Calculated properties

A Sc vacancy defect in ScBiO₃ [R3c, no. 161] (in the growth regime where the defect forms most readily) was studied in r²SCAN with HSE06 band edges, where its defect formation energy at mid-gap equals 1.00 eV.

R-3m Bi2Se3(0001) on I41/amd CaCrO4(101), fit 2 was studied in r²SCAN+rVV10, where its interfacial work of separation equals 0.290 J m-2, its smallest cross-interface atomic separation equals 3.01 Å and its potential step due to the interface dipole equals 0.0205 eV.

CrTa₃ [Pm3̄n, no. 223] was studied in DFT (PBEsol), where its magnetic moment equals 0.30 μ_B/atom.

Ag3AuO6 [P1] was studied in DFT (r2SCAN), where its modulus of rigidity (Hill average) equals 39.33 GPa, its Young's modulus E in the Hill approximation equals 103.8 GPa, its VRH Poisson's ratio equals 0.319, its longitudinal sound speed in the polycrystalline material equals 4.286 km/s and its transverse sound velocity vt of the polycrystalline aggregate equals 2.211 km/s.